Simulation summary

Compound	Symmetry	Theory	Result
Zn3Ti2N4	P-4m2	r2SCAN meta-GGA	volume of the conventional unit cell 880.6 Å³; number of formula units Z 8
AgCuHgZnI<sub>6</sub>	C2, No. 5	r2SCAN+rVV10	volume of the conventional unit cell 690.4 Å³; number of atoms in the cell 20
ScHf<sub>2</sub>Zn<sub>3</sub>	P4/mmm, No. 123	r2SCAN meta-GGA	volume of the conventional unit cell 107.2 Å³; number of formula units Z 1
TaRu3	P-6m2	r2SCAN meta-GGA	volume of the conventional unit cell (Z = 1) 58.52 Å³; volume per atom 14.63 Å³
Ge3S2Se4	P3m1	rVV10	volume of the conventional unit cell 204.0 Å³; number of atoms in the cell 9; volume per atom 22.67 Å³
RbNiO2	C2/m	r2SCAN meta-GGA	volume of the conventional unit cell 102.2 Å³; number of formula units Z 2
InAl3Sb4	I-42m	HSE06+D3	volume of the conventional unit cell 469.0 Å³; number of atoms in the cell 16; volume per atom 29.31 Å³
CaCoSi2O6	C2/c	r2SCAN+U	volume of the conventional unit cell (40 atoms) 445.2 Å³; volume per atom 11.13 Å³
Ba3Hf2ZrP6	C2/m	r2SCAN meta-GGA	volume of the conventional unit cell 593.1 Å³; number of formula units Z 2
In<sub>2</sub>SbF	P-6m2, No. 187	DFT-LDA	volume of the conventional unit cell 182.6 Å³; number of formula units Z 2
Ir<sub>2</sub>GaB<sub>2</sub>	I4/mmm, No. 139	r2SCAN meta-GGA	volume of the conventional unit cell 114.9 Å³; number of formula units Z 2
Hg<sub>5</sub>ZnS<sub>3</sub>Se<sub>3</sub>	P3m1, No. 156	PET-OMat-S (machine-learned potential)	volume of the conventional unit cell (12 atoms) 331.9 Å³; volume per atom 27.66 Å³
CaCu<sub>2</sub>P	I-4m2, No. 119	rev-vdW-DF2	volume of the conventional unit cell 145.4 Å³; number of formula units Z 2
CaLaFeVO<sub>6</sub>	Pc, No. 7	r2SCAN meta-GGA	volume of the conventional unit cell (20 atoms) 229.0 Å³
LaRh<sub>3</sub>Al<sub>2</sub>	P6/mmm, No. 191	r2SCAN meta-GGA	volume of the conventional unit cell 104.5 Å³; number of formula units Z 1
SrPtGa<sub>3</sub>	Cmcm, No. 63	r2SCAN meta-GGA	volume of the conventional unit cell 402.4 Å³; number of atoms in the cell 20; volume per atom 20.12 Å³
manganese tungstate	P2/c, No. 13	r2SCAN+rVV10	volume of the conventional unit cell (Z = 2) 135.1 Å³
HfSnSi<sub>2</sub>CGe<sub>3</sub>	Cm, No. 8	HSE06 hybrid DFT	volume of the conventional unit cell 321.5 Å³; number of atoms in the cell 16
Ru<sub>2</sub>Rh<sub>2</sub>Cu<sub>2</sub>AlGa	P4mm, No. 99	r2SCAN meta-GGA	volume of the conventional unit cell 104.5 Å³; number of formula units Z 1
RbLiZnF6	P312	vdW-DF-C09	volume of the conventional unit cell (Z = 1) 138.4 Å³
HfTi<sub>2</sub>N	Cmc2<sub>1</sub>, No. 36	BEEF-vdW	volume of the conventional unit cell 240.0 Å³; number of formula units Z 4
body-centered tetragonal zinc oxide	-	PET-OMat-S (machine-learned potential)	volume of the conventional unit cell (8 atoms) 103.9 Å³; volume per atom 12.98 Å³
3R-niobium diselenide	-	optPBE-vdW	volume of the conventional unit cell (hexagonal axes) 208.5 Å³; number of formula units Z 3
YNiHgGe<sub>2</sub>	I-4m2, No. 119	r2SCAN meta-GGA	volume of the conventional unit cell 185.9 Å³; number of atoms in the cell 10; volume per atom 18.59 Å³